Calculated properties

1. PtSSe (space group C2/m, monoclinic): DFT-LDA unit-cell volume (12 atoms) 243.9 Å³
2. AlGa₂PSe₃ (space group Cm, monoclinic): GGA-PBEsol unit-cell volume (Z = 2) 322.0 Å³